Calculated properties

- CmRhIr (Imma): r2SCAN DFT+SOC formation energy -0.762 eV atom⁻¹, Fermi-level DOS including spin-orbit effects 0.58 per eV per atom
- YCm4N5 (I4/m): r2SCAN DFT+SOC formation energy -1.647 eV atom⁻¹, Fermi-level DOS including spin-orbit effects 0.10 per eV per atom